Simulation summary

Within DFT-r2SCAN, LiWSbO6 (Pbcn) is found to have a volume of 11.3 Å³ per atom.

Zn2Pd2La4BC (I4/mmm) (uniaxially strained by +1.2% along [100]) was studied in rVV10, where its density of states within about 0.2 eV of the Fermi level equals 0.669 states/eV per atom.

Within DFT-PBEsol, Zn3PdRh2 (P4/mmm) ((100) biaxial strain, ε = -0.5%) is found to have a lowest optical phonon at the zone centre (negative if imaginary) of 108.3 cm⁻¹.

IrFeSi2 (P4/mmm) was studied in DFT-HSE06 (remark: doubtful: the cells may be in different spin or electronic states, so their differences needn't come from the stated change), where its lowest optical phonon at the zone centre (negative if imaginary) equals 110.0 cm⁻¹.

Within DFT-HSE06, TlRbCs2Cl4 (P2/m) is found to have a calculated band gap of 4.96 eV.

Within DFT-r2SCAN, RbIO2F2 (Pca2_1) is found to have an elastic constant (C11) of 34.9 GPa, an elastic constant (C12) of 17.4 GPa, an elastic constant (C13) of 9.3 GPa, an elastic constant (C22) of 31.1 GPa, an elastic constant (C23) of 21.0 GPa and an elastic constant (C33) of 34.8 GPa.

Zn4MgSe2Te3 (R3m) was studied in DFT-r2SCAN, where its mean electron effective mass equals 0.17 electron masses.

Within DFT-r2SCAN, LiFeSiO4 (C2221) is found to have a largest altermagnetic splitting of 0.15 eV, a mean altermagnetic splitting of 0.023 eV and a lead of the best altermagnetic order over the best other of 0.3 meV per magnetic atom.